{"formula": "AuLiPb8Rh2", "sg": "P422, no. 89", "xc": "PET-OMAD-S (machine-learned potential)", "conventional cell volume (Z = 1) [Å³]": 274.6}
{"formula": "F12Mg4Na3Rb", "sg": "Pmc21, no. 26", "xc": "r2SCAN", "conventional cell volume (40 atoms) [Å³]": 474.8}
{"formula": "Au3Cu2In", "sg": "P-6m2, no. 187", "xc": "PET-OMat-S (machine-learned potential)", "conventional cell volume (Z = 1) [Å³]": 102.2, "volume per atom [Å³]": 17.04}
{"formula": "wurtzite GaP", "xc": "PET-OMAD-S (machine-learned potential)", "conventional cell volume (4 atoms) [Å³]": 80.43}
{"formula": "FeGeNi4O8", "sg": "F-43m, no. 216", "xc": "PET-OMat-S (machine-learned potential)", "remark": "not the ground state", "conventional cell volume (56 atoms) [Å³]": 579.8, "volume per atom [Å³]": 10.35}
{"formula": "Sn2CuIn", "sg": "P4/mmm", "xc": "MACE-MPA-0 (machine-learned potential)", "conventional cell volume [Å³]": 93.96, "number of atoms in the cell": 4, "volume per atom [Å³]": 23.49}
{"formula": "CuO6Rb2Sc3", "sg": "C2/m, no. 12", "xc": "SevenNet-l3i5 (machine-learned potential)", "conventional cell volume [Å³]": 354.7, "number of formula units Z": 2, "volume per atom [Å³]": 14.78}
{"formula": "Bi4HfTi", "sg": "I422, no. 97", "xc": "r²SCAN+rVV10", "conventional cell volume (12 atoms) [Å³]": 299.0, "volume per atom [Å³]": 24.92}
{"formula": "TaW3", "sg": "Immm, no. 71", "xc": "r2SCAN", "conventional cell volume (8 atoms) [Å³]": 130.6, "volume per atom [Å³]": 16.33}
{"formula": "Cu4Se4Ti", "sg": "P-42m, no. 111", "xc": "PBE", "conventional cell volume [Å³]": 189.5, "number of formula units Z": 1}
{"formula": "LiNa3Nb4O12", "sg": "R-3, no. 148", "xc": "PBEsol", "conventional cell volume (hexagonal axes, 120 atoms) [Å³]": 1487, "volume per atom [Å³]": 12.39}
{"formula": "S4ScU", "sg": "C2/m, no. 12", "xc": "r²SCAN+rVV10", "conventional cell volume [Å³]": 295.9, "number of atoms in the cell": 12}
{"formula": "SrCaAsBr", "sg": "P4/mmm", "xc": "PET-OMAD-S+D3(BJ) (machine-learned potential)", "conventional cell volume (Z = 1) [Å³]": 108.2}
{"formula": "Al2Co3Mo3", "sg": "R32, no. 155", "xc": "PBEsol", "conventional cell volume (hexagonal axes, 24 atoms) [Å³]": 314.3}
{"formula": "Pt2GeSi2", "sg": "P21/m", "xc": "r2SCAN", "conventional cell volume (10 atoms) [Å³]": 171.0}
{"formula": "O11Sc2Si4", "sg": "P-1, no. 2", "xc": "r²SCAN+D3(BJ)", "conventional cell volume (17 atoms) [Å³]": 242.7}
{"formula": "La6Pt4Sn", "sg": "Cmcm", "xc": "r2SCAN", "conventional cell volume (44 atoms) [Å³]": 1318}
{"formula": "Ni3RhRu4", "sg": "P2/m, no. 10", "xc": "LDA", "conventional cell volume [Å³]": 97.25, "number of atoms in the cell": 8, "volume per atom [Å³]": 12.16}
{"formula": "Cu2MgZn3", "sg": "P6/mmm, no. 191", "xc": "rev-vdW-DF2", "conventional cell volume [Å³]": 90.46, "number of atoms in the cell": 6, "volume per atom [Å³]": 15.08}
{"formula": "Ca2Cl2CuO2", "sg": "I4/mmm, no. 139", "xc": "PBE", "conventional cell volume (14 atoms) [Å³]": 232.9}
{"formula": "NaO4TaTl2", "sg": "Cm, no. 8", "xc": "PBEsol", "conventional cell volume (Z = 2) [Å³]": 299.9}
{"formula": "Mo2W3", "sg": "Fmmm, no. 69", "xc": "TPSS", "conventional cell volume (20 atoms) [Å³]": 317.4}
{"formula": "AgNi3Pt2Rh3", "sg": "Cm, no. 8", "xc": "PBEsol", "conventional cell volume (Z = 2) [Å³]": 239.3}
{"formula": "RhZnZr", "sg": "P4/nmm, no. 129", "xc": "MACE-MPA-0 (machine-learned potential)", "conventional cell volume (6 atoms) [Å³]": 100.2, "volume per atom [Å³]": 16.71}
{"formula": "Ba2BO3Br", "sg": "P-3m1", "xc": "TM", "conventional cell volume [Å³]": 288.2, "number of formula units Z": 2}
{"formula": "Mo2NiRe2S8", "sg": "Imm2, no. 44", "xc": "r2SCAN", "conventional cell volume (Z = 2) [Å³]": 446.2, "volume per atom [Å³]": 17.16}
{"formula": "Rh3Sr2Zn", "sg": "R-3m, no. 166", "xc": "r²SCAN+rVV10", "conventional cell volume (hexagonal axes) [Å³]": 338.2, "number of formula units Z": 3}
{"formula": "Ag2Al5Ni", "sg": "R3m, no. 160", "xc": "EAM (force field)", "conventional cell volume (hexagonal axes, Z = 3) [Å³]": 385.8, "volume per atom [Å³]": 16.08}
{"formula": "Y4BiO4Te", "sg": "P4/mmm", "xc": "r2SCAN", "conventional cell volume [Å³]": 197.2, "number of atoms in the cell": 10}
{"formula": "CsCl-type YZn", "xc": "PBEsol", "conventional cell volume [Å³]": 43.61, "number of formula units Z": 1}
{"formula": "B1 LaTe", "xc": "PBEsol", "conventional cell volume [Å³]": 260.3, "number of formula units Z": 4}
{"formula": "NbMoN2", "sg": "R-3m", "xc": "PBEsol", "conventional cell volume (hexagonal axes, 12 atoms) [Å³]": 122.3}